Computed values

Task: estimate the r2SCAN+SOC result for HfCu4ZnAl2 (P4/mmm).
Answer: calculated band gap 0.0 eV

Q: What does DFT-HSE06 give for TiSi2O6 (No. 5) ([010] axis strained by +3.6%, remaining dimensions unchanged)?
A: The calculated band gap is 6.0 eV.

Task: estimate the r2SCAN+rVV10 result for CaAg2GeSe4 (No. 31).
Answer: nearest neighbours (Ge–Se) 2.35 Å, nearest neighbours (Ag–Se) 2.59 Å and nearest neighbours (Ca–Se) 2.84 Å

Q: What does r2SCAN+rVV10 give for Cs2KAsCl6 (No. 225)?
A: The highest NQR line (Cl) is 12.1 MHz.

Task: estimate the DFT-r2SCAN result for YWN3 (No. 63) (T = 600 K).
Answer: lattice thermal conductivity 7.4 W/(m K), isotopically pure lattice thermal conductivity 7.4 W/(m K), lattice thermal conductivity in 100 nm grains 5.3 W/(m K), lattice thermal diffusivity 2.7 mm²/s, isochoric heat capacity 2.76 MJ/(m³ K) and heat capacity weighted anharmonic linewidth percent of frequency 2.8

Q: What does HSE06+SOC give for holes in In2SeS (P3m1)?
A: The Seebeck coefficient at 300 K (doping 1e+18 per cm³) is 483 μV/K, the Seebeck coefficient at 300 K (doping 1e+19 per cm³) is 289 μV/K, the Seebeck coefficient at 300 K (doping 1e+20 per cm³) is 122 μV/K and the Seebeck coefficient at 300 K (doping 1e+21 per cm³) is 32 μV/K.

Task: estimate the TASK result for Ir2BiSbSe2 (No. 4).
Answer: calculated band gap 1.1 eV

Task: estimate the r2SCAN+rVV10 result for K2Bi8S13 (No. 12).
Answer: formation energy -0.6 eV per atom

Q: What does r2SCAN+rVV10 give for P-3m1 PtTe2(0001) on P63/mmc MoTe2(0001) (remark: this method failed a lab check: work of separation)?
A: The work of separation is 0.295 J/m².

Task: estimate the r2SCAN+rVV10 result for MgZnTe2 (No. 122).
Answer: field gradient Vzz (Mg) 0.21 ×10²¹ V/m², field gradient's asymmetry (Mg) 0.00, quadrupole coupling size (Mg) 1.03 MHz, highest NQR line (Mg) 0.309 MHz, field gradient Vzz (Zn) -0.24 ×10²¹ V/m² and field gradient's asymmetry (Zn) 0.00

Q: What does r2SCAN+U give for Cs2NaUOF5 (No. 107)?
A: The mean Bader charge (Cs) is 0.90 e, the mean Bader charge (Na) is 0.91 e, the mean Bader charge (U) is 2.63 e, the mean Bader charge (O) is -1.24 e and the mean Bader charge (F) is -0.82 e.

Task: estimate the r2SCAN+rVV10 result for AgMgBr3 (No. 162).
Answer: calculated least direct gap 3.34 eV

Q: What does DFT-PBEsol give for La4CuAl (No. 123)?
A: The shear modulus (Hill average) is 17.98 GPa, the Young's modulus (Hill average) is 45.78 GPa, the elastic constant C11 is 63.15 GPa, the elastic constant C12 is 35.70 GPa, the elastic constant C13 is 23.44 GPa and the elastic constant C33 is 34.10 GPa.

Q: What does DFT-r2SCAN give for Sc5MgIr6 (No. 71)?
A: The electrons per atom (filled shells, Sc 3d) is 1.9, the band centre from the Fermi level (filled shells, Sc 3d) is -2.72 eV, the electrons per atom (filled shells, Ir 5d) is 8.1 and the band centre from the Fermi level (filled shells, Ir 5d) is -2.72 eV.

Q: What does r2SCAN+rVV10 give for C3H4Cl2N4O4 (Cc)?
A: The electron density of states mass is 9.7 m_e, the effective density of conduction states at 300 K is 7.6e+20 per cm³, the distance to the next conduction band is 0.00 eV, the hole mass is 28 m_e, the hole density of states mass is 17 m_e and the effective density of valence states at 300 K is 1.8e+21 per cm³.

Task: estimate the TPSS result for LiS (P63/mmc) (+4.5% biaxial strain in the (0001) plane).
Answer: electron effective mass 0.65 electron masses